Li2GeO3 (Imm2) / hybrid DFT (HSE06) / unit cell volume 126.0 Å³ / number of atoms in the cell 12
I6MgRb2Sr (Cmc21) / DFT (r2SCAN) / cell volume 1918 Å³ / number of atoms in the cell 40 / volume per atom 47.95 Å³
Cu2IO6 (P42/mnm) / DFT (r2SCAN) / unit cell volume 188.6 Å³ / number of formula units Z 2
Mn3N4Si (P-43m) / DFT (r2SCAN) / volume of the unit cell 86.32 Å³ / number of atoms in the cell 8
CrMoN2 (P-3m1) / revPBE / cell volume 37.02 Å³ / number of formula units Z 1
NiF2 (R-3m) / r²SCAN+rVV10 / cell volume (hexagonal axes) 100.3 Å³ / number of atoms in the cell 9
P2PdPtY2 (P-6m2) / PET-OMat-S (machine-learned potential) / cell volume V (Z = 1) 114.4 Å³
Pb3SeSnTe3 (P4/mmm) / optB88-vdW / volume of the conventional unit cell 277.3 Å³ / number of atoms in the cell 8
Al3AsPSb (Imm2) / MS0 / cell volume 291.0 Å³ / number of formula units Z 2 / volume per atom 24.25 Å³
GeHfMg4O8 (C2/m) / DFT (r2SCAN) / cell volume V (28 atoms) 307.2 Å³
AlSr (R-3m) / r²SCAN+rVV10 / unit cell volume (hexagonal axes, Z = 6) 440.8 Å³
ReSiTa2 (P42/nbc) / DFT (r2SCAN) / unit cell volume (32 atoms) 502.1 Å³
PdPt3 (I4/mmm) / hybrid DFT (HSE06) / unit cell volume (Z = 2) 120.1 Å³ / volume per atom 15.02 Å³
BiTaTe4 (P2/m) / DFT (LDA) / unit-cell volume (Z = 1) 177.2 Å³
AuFePdPt (P4mm) / DFT (r2SCAN) / volume of the conventional unit cell 60.76 Å³ / number of formula units Z 1
Al3Cu2 (P-3m1) / DFT (PBEsol) / unit-cell volume 72.43 Å³ / number of formula units Z 1
Al4Cu2IrPt (P3m1) / hybrid DFT (HSE06) / unit cell volume 117.4 Å³ / number of formula units Z 1
HfNb3O4S4 (Cmmm) / DFT (PBE) / unit cell volume 382.7 Å³ / number of atoms in the cell 24 / volume per atom 15.95 Å³
InNi4SbSn2 (Pmm2) / N12 / conventional cell volume (8 atoms) 126.7 Å³ / volume per atom 15.83 Å³
chalcopyrite silver indium disulfide / hybrid DFT (HSE06) / unit-cell volume 397.1 Å³ / number of formula units Z 4 / volume per atom 24.82 Å³
Cs4KTiWO3F9 (Pm) / DFT (r2SCAN) / unit cell volume (19 atoms) 378.3 Å³
Mo4W (R-3m) / DFT (PBEsol) / conventional cell volume (hexagonal axes) 231.1 Å³ / number of atoms in the cell 15 / volume per atom 15.40 Å³
Ge4SeSnTe4 (Cm) / rVV10 (remark: doubtful: it relaxed to a cell whose proportions differ from the given one's by over 8%) / volume of the unit cell (20 atoms) 587.4 Å³
Ca2O3V (P-3m1) / r²SCAN+U / unit cell volume 73.74 Å³ / number of atoms in the cell 6 / volume per atom 12.29 Å³
gold (Im-3m) / PET-MAD-S 1.6 (machine-learned potential) / cell volume V 35.64 Å³ / number of atoms in the cell 2 / volume per atom 17.82 Å³
CGe3Si4 (P-43m) / PBE+D2 / volume of the unit cell 142.5 Å³ / number of formula units Z 1
Al2N6ScY3 (Pmmm) / PET-MAD-S 1.6 (machine-learned potential) / unit cell volume (12 atoms) 148.7 Å³ / volume per atom 12.39 Å³
CoAs2O6 (P-31m) / DFT (PBEsol) / volume of the conventional unit cell 88.74 Å³ / number of formula units Z 1 / volume per atom 9.860 Å³
Ti2GeSi3 (Pmmn) / DFT (r2SCAN) / cell volume V 175.8 Å³ / number of atoms in the cell 12
low cristobalite (silicon(IV) oxide) / PET-OMAD-S (machine-learned potential) / cell volume V 178.5 Å³ / number of formula units Z 4 / volume per atom 14.87 Å³
CoNa2O4Sr (I-4) / hybrid DFT (HSE06) / cell volume 216.3 Å³ / number of atoms in the cell 16
Au2CaMgSi (I-4m2) / DFT (PBEsol) / conventional cell volume (Z = 2) 201.7 Å³